First-principles data

Within r²SCAN, In5P2N2Sb (space group C2) is found to have an average nearest-neighbor distance at the 4-coordinate N site of 2.214 angstrom.